Calculated properties

When ThIn3 (space group Pm-3m) is calculated with r2SCAN, the volume of the conventional unit cell is 105.4 Å³, the number of formula units Z is 1 and the volume per atom is 26.36 Å³. We ran r2SCAN+D4 on BaNd2ZnO5 (space group I4/mcm) and found that its unit cell volume (Z = 4) is 526.3 Å³. When TlKS (space group Pnma) is calculated with r2SCAN, the unit-cell volume is 365.8 Å³ and the number of formula units Z is 4. When K2LiSbI6 (space group Fm-3m) is calculated with LDA, the unit-cell volume is 1494 Å³, the number of formula units Z is 4 and the volume per atom is 37.34 Å³. When RbPb2Ta3O10 (space group Amm2) is calculated with r2SCAN, the conventional cell volume (32 atoms) is 479.0 Å³. We ran PBE on Al3P2As (space group Cm) and found that its cell volume (24 atoms) is 522.6 Å³. When CoMoI6 (space group P1) is calculated with r2SCAN+U+rVV10, the unit cell volume (Z = 1) is 273.8 Å³. When orthorhombic GeTe2 (space group Fdd2) is calculated with r2SCAN, the unit cell volume is 2752 Å³ and the number of atoms in the cell is 72. We ran PBEsol on monoclinic BiPb2TaO6 (space group C2/m) and found that its volume of the conventional unit cell (20 atoms) is 297.4 Å³. We ran r2SCAN+rVV10 on Sn4BiSb (space group Pmmm) and found that its cell volume is 170.8 Å³ and its number of atoms in the cell is 6. When tetragonal HfH2 is calculated with r2SCAN, the cell volume (6 atoms) is 51.72 Å³. When K2Hg3Ge2Se8 (space group Aea2) is calculated with r2SCAN+rVV10, the cell volume V is 1720 Å³ and the number of atoms in the cell is 60. We ran optB88-vdW on CsRb2TaTe4 (space group I-42m) and found that its volume of the conventional unit cell is 706.1 Å³ and its number of formula units Z is 2. When monoclinic CsPb2GaO6 (space group C2/m) is calculated with r2SCAN+rVV10, the volume of the unit cell (20 atoms) is 382.2 Å³ and the volume per atom is 19.11 Å³. When SnBiAsTe (space group P21/m) is calculated with rev-vdW-DF2, the unit cell volume (8 atoms) is 234.2 Å³. When Ba2MgBiN (space group P4/mmm) is calculated with r2SCAN+rVV10, the conventional cell volume is 142.2 Å³ and the number of formula units Z is 1. We ran PBEsol+D3(BJ) on In2SeS (space group Cm) and found that its unit cell volume is 635.6 Å³ and its number of formula units Z is 6. We ran PBE on hexagonal La2MnI (space group P-6m2) and found that its cell volume is 126.2 Å³ and its number of formula units Z is 1. We ran LDA on trigonal Pb4S2SeTe (space group P3m1) and found that its conventional cell volume is 272.9 Å³ and its number of formula units Z is 1. We ran r2SCAN on tetragonal Ba2MgS2BrCl (space group I4mm) and found that its cell volume is 402.0 Å³ and its number of formula units Z is 2. When α-Al2O3 (space group R-3c) is calculated with PBE, the volume of the conventional unit cell (hexagonal axes) is 262.8 Å³ and the number of formula units Z is 6. When monoclinic CaSnP2O8 (space group C2/m) is calculated with r2SCAN, the unit cell volume is 302.8 Å³, the number of atoms in the cell is 24 and the volume per atom is 12.62 Å³. We ran r2SCAN on rhombohedral HgCd4Te5 (space group R3m) and found that its volume of the unit cell (hexagonal axes) is 1059 Å³, its number of formula units Z is 3 and its volume per atom is 35.30 Å³. We ran r2SCAN on orthorhombic TiTa3Si2 (space group Fmm2) and found that its unit cell volume (Z = 4) is 380.2 Å³ and its volume per atom is 15.84 Å³.